Compound; Symmetry; Method; Remark; Electron band mass [m_0]
CuFe2IO6; R3, #146; r2SCAN+rVV10; doubtful; 3.88
Mg2HfGeO6; R3, #146; DFT (r2SCAN); -; 0.50
Th4N2Bi2SO; C222; DFT (r2SCAN); -; 0.32
Y2MgZrO6; P21/c; DFT (r2SCAN); -; 1.50
Sn2Pb3S3Se2; R-3m; hybrid DFT (HSE06); doubtful; 0.12
Sn3S5Te; P31m, #157; HSE03; -; 0.39
CsLi2BaCl5; P4/mmm, #123; r2SCAN+rVV10; -; 0.94
TeSeO4; Pmmn, #59; r2SCAN+rVV10; -; 1.10
K2CdZnP2; P-6m2, #187; DFT (r2SCAN); -; 0.11
Rb3KCu4O4; Imm2, #44; HSE12s; doubtful; 1.10
AgAuN2O6; P2, #3; DFT (r2SCAN); doubtful; 1.02
Mg2Zn2As3; C2/m, #12; DFT (r2SCAN); -; 0.22
K2MnRh2S6; C2/m, #12; DFT (r2SCAN); -; 3.60
AcSnSbO6; P-31c, #163; DFT (r2SCAN); -; 0.39
Bi3NF6; Pbcm, #57; DFT (r2SCAN); -; 0.79
Rb2Ag2HfSe4; C222, #21; revTPSS; -; 0.33